Calculated properties

GAM run on intermetallic Ir2ZnAl (P42/mmc, #131) finished: volume of the unit cell (16 atoms) = 219.8 Å³, volume per atom = 13.74 Å³
PET-MAD-S 1.6 (machine-learned potential) run on TlAgCdS2 (thallium silver cadmium sulfide) (P2/c, #13) finished: conventional cell volume (Z = 2) = 262.4 Å³
PET-OMat-S (machine-learned potential) run on Cu3SbSe4 (Amm2, #38) finished: cell volume V (16 atoms) = 357.9 Å³
PET-OMat-S (machine-learned potential) run on Mg3RuPd2InGe2 (Amm2) finished: unit cell volume (Z = 2) = 310.7 Å³
MACE-MPA-0 (machine-learned potential) run on wurtzite InSb finished: unit cell volume = 144.4 Å³, number of formula units Z = 2
LDA run on GeMgN4Sn2 (I-4, #82) finished: cell volume = 223.9 Å³, number of formula units Z = 2, volume per atom = 14.00 Å³
PET-OMat-S (machine-learned potential) run on HfZr3Ti4Ge4 (Amm2) finished: unit-cell volume (24 atoms) = 433.1 Å³
r2SCAN run on Pb4Zr9N6 (lead zirconium nitride) (P-3m1, #164) finished: cell volume = 321.1 Å³, number of atoms in the cell = 19
HSE06 run on Sr2PdO4 (strontium palladium oxide) (Pbam, #55) finished: cell volume (14 atoms) = 196.7 Å³
r²SCAN+U run on Co2InAlO6 (cobalt indium aluminum oxide) (P21/c, #14) finished: cell volume (80 atoms) = 747.2 Å³, volume per atom = 9.340 Å³
r2SCAN run on intermetallic TiTa2Mn (P4/mmm, #123) finished: volume of the unit cell = 63.16 Å³, number of formula units Z = 1, volume per atom = 15.79 Å³
r²SCAN+rVV10 run on C14H15FN4O4 (P-1, #2) finished: unit cell volume = 667.3 Å³, number of formula units Z = 2
r2SCAN run on intermetallic Zr2Nb3Ga4 (P21/c, #14) finished: conventional cell volume (Z = 2) = 321.5 Å³
r²SCAN+U run on MgMn2Ga2O8 (magnesium manganese gallium oxide) (Imm2, #44) finished: unit cell volume (26 atoms) = 280.3 Å³
r²SCAN+SOC run on SnGe2Si2 (Imm2) finished: unit cell volume = 477.4 Å³, number of formula units Z = 4
optB86b-vdW run on CeB6 (cerium boride) (Pm-3m, #221) finished: volume of the conventional unit cell (Z = 1) = 69.51 Å³
r2SCAN run on HLiO6Ta2 (R3, #146) finished: volume of the conventional unit cell (hexagonal axes) = 288.5 Å³, number of formula units Z = 3
LDA run on CrB-type VB (Cmcm) finished: unit cell volume = 69.29 Å³, number of formula units Z = 4
PBEsol run on intermetallic BaPtSn (P-6m2, #187) finished: unit cell volume (Z = 1) = 86.88 Å³, volume per atom = 28.96 Å³
r2SCAN run on intermetallic Zn4Cu3 (I4/mmm, #139) finished: unit cell volume = 178.0 Å³, number of formula units Z = 2
PBEsol run on Cd3ZnTe4 (cadmium zinc telluride) (R3m, #160) finished: unit-cell volume (hexagonal axes) = 781.7 Å³, number of formula units Z = 3, volume per atom = 32.57 Å³
HSE06 run on intermetallic La4Co2Sn5 (C2/m, #12) finished: unit cell volume = 568.7 Å³, number of atoms in the cell = 22
PBE run on RbCuO (rubidium copper oxide) (Cmcm, #63) finished: unit cell volume = 296.6 Å³, number of atoms in the cell = 12
LDA run on YZnCuSi2 (yttrium zinc copper silicide) (I-4m2, #119) finished: cell volume V = 154.7 Å³, number of formula units Z = 2